Computed values

LDA predicts that ZrNb3C [Pnma] (face: (1 0 1), rich: C) has a surface energy of the lowest termination of (101) at the C-rich limit of 2.21 J/m² and a work function of the lowest termination of (101) at the C-rich limit of 3.82 eV.